Calculated properties

Crystal	Symmetry	Functional	Result
Ba2LuPO6	Fm-3m, no. 225	DFT-LDA	cell volume V 488.3 Å³; number of formula units Z 4; volume per atom 12.21 Å³
Re3Se4Te2	P-3m1, no. 164	rVV10	cell volume V (9 atoms) 209.6 Å³
W	Im-3m, no. 229	r2SCAN meta-GGA	cell volume V (2 atoms) 31.81 Å³; volume per atom 15.90 Å³
Ra2P2S6	R-3m, no. 166	r2SCAN+rVV10	cell volume V (hexagonal axes, 30 atoms) 771.9 Å³
brannerite-type ThTi2O6	-	HSE06 hybrid DFT	cell volume V 230.2 Å³; number of formula units Z 2; volume per atom 12.79 Å³
MgIn2Ru3Co6C3	C2/m, no. 12	PET-OMat-S (machine-learned potential)	cell volume V 360.4 Å³; number of formula units Z 2
Ra2LuPuO6	Fm-3m	r2SCAN meta-GGA	cell volume V (Z = 4) 658.4 Å³
Ga3PAs2	Imm2, no. 44	GFN1-xTB (tight binding)	cell volume V (Z = 2) 281.5 Å³; volume per atom 23.46 Å³
Ra4BaO5	R-3m, no. 166	r2SCAN+rVV10	cell volume V (hexagonal axes) 660.3 Å³; number of formula units Z 3
Mg(H5O2)F3·4H2O	P-1	r2SCAN+D3	cell volume V (23 atoms) 181.7 Å³; volume per atom 7.900 Å³
MgSc2Se4	R-3m, no. 166	HSE06+D3	cell volume V (hexagonal axes) 582.3 Å³; number of formula units Z 3; volume per atom 27.73 Å³
NaBiCl6	R-3m, no. 166	BEEF-vdW	cell volume V (hexagonal axes, 24 atoms) 851.2 Å³
Hf2S3Se	C2/m, no. 12	r2SCAN+D3(BJ)-ATM	cell volume V 574.1 Å³; number of formula units Z 4
graphite (C)	P63/mmc, no. 194	rev-vdW-DF2	cell volume V 34.75 Å³; number of atoms in the cell 4; volume per atom 8.687 Å³
WPd4	I4/m, no. 87	DFT (PBEsol)	cell volume V 145.3 Å³; number of atoms in the cell 10; volume per atom 14.53 Å³
KLiZnO2	P3m1, no. 156	r2SCAN meta-GGA	cell volume V 62.65 Å³; number of atoms in the cell 5
BaLaTe2	C2/m, no. 12	PET-OMAD-S (machine-learned potential)	cell volume V (8 atoms) 291.0 Å³
Pb3Ti2SnO9	Cm, no. 8	MACE-MPA-0 (machine-learned potential)	cell volume V (Z = 2) 442.5 Å³
CaLuTiO4F	Pnma, no. 62	HSE06 hybrid DFT	cell volume V 432.6 Å³; number of atoms in the cell 32
Ga4As3P	P-43m, no. 215	GFN1-xTB (tight binding)	cell volume V 188.7 Å³; number of formula units Z 1
Na2MnF5	C2/c	r2SCAN+U	cell volume V 425.9 Å³; number of formula units Z 4
SnGeS2	R-3m	r2SCAN meta-GGA	cell volume V (hexagonal axes) 527.1 Å³; number of formula units Z 6; volume per atom 21.96 Å³
Zn2SeTe	P3m1, no. 156	DFT (PBEsol)	cell volume V 100.6 Å³; number of formula units Z 1
SrLa2Zn3	P4/mmm, no. 123	HSE06 hybrid DFT	cell volume V (Z = 1) 168.9 Å³